Calculated properties

PET-OMat-S (machine-learned potential) run on Hf3ZrCN3 [Pm-3m], +0.8% biaxial strain in the (110) plane (remark: without LO-TO splitting) finished: highest-frequency Γ mode without LO–TO splitting = 559 1/cm
r²SCAN with HSE06 band edges run on Ba3SrSb2O9 [P-1, #2], Si_Sb defect, on the 2i (0.36, 0.69, 0.16) site finished: (−/0) charge transition level above the VBM = 1.98 eV, (−/0) charge transition level below the CBM = 3.14 eV
r2SCAN meta-GGA run on SrLaIr [P21/m, #11] finished: perceptual lightness L* = 68, CIELAB a* = 1, b* = -1, CIELAB chroma C* = 1
r²SCAN+U+rVV10 run on InSnVF6 [P1] finished: B/G ratio = 2.13, longitudinal speed of sound = 2.99 km/s, S-wave velocity VS = 1.61 km/s, mean acoustic wave velocity = 1.80 km/s, θD = 214 K, minimum lattice thermal conductivity = 0.55 W/mK